zinc-blende BePo (space group F-43m) by r²SCAN+rVV10 -> elastic shear modulus 35 GPa, E 86 GPa
BaMg2AuSi (space group I4mm) by r²SCAN -> elastic shear modulus 30.5 GPa, E 77.1 GPa, Poisson ratio (ν) 0.26, calculated density 5.57 g/cm^3, bulk modulus 54.2 GPa, elastic anisotropy (universal index) 0.24
triclinic In₁₂ZnEuSe₇S₇ (space group P1) by r²SCAN+rVV10 -> elastic shear modulus 12 GPa, E 31 GPa
PdV2O6 (space group C2/c) by r²SCAN+U+rVV10 -> elastic shear modulus 21 GPa, E 56 GPa
monoclinic GaZnAgSe₃ (space group Cm) by r²SCAN+rVV10 -> elastic shear modulus 21 GPa, E 57 GPa
SrSb2Te4 (space group R-3m) by r²SCAN+rVV10 -> elastic shear modulus 20 GPa, E 49 GPa
orthorhombic CdHgS₂ (space group Pna2₁) by r²SCAN+rVV10 -> elastic shear modulus 14.5 GPa, E 40.3 GPa, Poisson ratio (ν) 0.39, calculated density 6.18 g/cm^3, bulk modulus 62.1 GPa, elastic anisotropy (universal index) 0.25
orthorhombic Mg₆YCa₅ (space group Immm) by r²SCAN -> elastic shear modulus 17.9 GPa, E 44.5 GPa, Poisson ratio (ν) 0.24, calculated density 1.97 g/cm^3, bulk modulus 29.1 GPa, elastic anisotropy (universal index) 2.8
Mg3ZnO4 (space group Pm-3m) by r²SCAN -> elastic shear modulus 120 GPa, E 293.4 GPa
monoclinic Ca₇Ge₃N₂ (space group C2/m) by r²SCAN -> elastic shear modulus 34 GPa, E 85 GPa
hexagonal Ru₃YbB₂ (space group P6/mmm) by r²SCAN -> elastic shear modulus 99.8 GPa, E 261 GPa, Poisson ratio (ν) 0.31, calculated density 10.6 g/cm^3, bulk modulus 228 GPa, elastic anisotropy (universal index) 0.41
cubic Zn₂Ni₆Ca₃ (space group Im3̄m) by r²SCAN -> elastic shear modulus 45.7 GPa, E 117 GPa, Poisson ratio (ν) 0.28, calculated density 5.79 g/cm^3, bulk modulus 87.3 GPa, elastic anisotropy (universal index) 0.27
hexagonal AlTaTiC (space group P6̄m2) by r²SCAN -> elastic shear modulus 133 GPa, E 319 GPa, Poisson ratio (ν) 0.20, calculated density 7.94 g/cm^3, bulk modulus 178 GPa, elastic anisotropy (universal index) 0.04
trigonal Ni₇Fe₂ (space group P3̄1m) by r²SCAN -> elastic shear modulus 90 GPa, E 236 GPa
BiInO4 (space group Cmmm) by r²SCAN -> elastic shear modulus 65.1 GPa, E 172 GPa, Poisson ratio (ν) 0.32, calculated density 8.03 g/cm^3, bulk modulus 152 GPa, elastic anisotropy (universal index) 2.4
Zr5Al3C (space group P63/mcm) by r²SCAN -> elastic shear modulus 68.5 GPa, E 170 GPa, Poisson ratio (ν) 0.24, calculated density 5.41 g/cm^3, bulk modulus 107 GPa, elastic anisotropy (universal index) 0.11
SiSeS (space group P21/c) by r²SCAN -> elastic shear modulus 7 GPa, E 16 GPa
monoclinic WNiZn₂O₆ (space group P2₁/c) by r²SCAN+U -> elastic shear modulus 80.0 GPa, E 209 GPa, Poisson ratio (ν) 0.31, calculated density 7.62 g/cm^3, bulk modulus 180 GPa, elastic anisotropy (universal index) 0.12
cubic SnNi₄Sc (space group F4̄3m) by r²SCAN -> elastic shear modulus 65.9 GPa, E 175 GPa, Poisson ratio (ν) 0.33, calculated density 8.28 g/cm^3, bulk modulus 167 GPa, elastic anisotropy (universal index) 0.35
ScPd6Zn5 (space group Cmmm) by r²SCAN -> elastic shear modulus 54.0 GPa, E 145 GPa, Poisson ratio (ν) 0.34, calculated density 9.65 g/cm^3, bulk modulus 152 GPa, elastic anisotropy (universal index) 0.90
cubic ReEuBa₂O₆ (space group Fm3̄m) by r²SCAN -> elastic shear modulus 57 GPa
orthorhombic Al₉Mg₂Ca₃ (space group Immm) by r²SCAN -> elastic shear modulus 33.0 GPa, E 82.8 GPa, Poisson ratio (ν) 0.25, calculated density 2.29 g/cm^3, bulk modulus 55.6 GPa, elastic anisotropy (universal index) 0.55
orthorhombic CoFe₂Ge (space group Pmmn) by r²SCAN -> elastic shear modulus 59 GPa, E 157 GPa
pentahydrite (MgSO₄·5H₂O) by r²SCAN+rVV10 -> elastic shear modulus 16.4 GPa, E 41.1 GPa, Poisson ratio (ν) 0.25, calculated density 2.01 g/cm^3, bulk modulus 23.0 GPa, elastic anisotropy (universal index) 1.5 [measured: density = 1.904 g/cm³ (pentahydrite, X-ray)]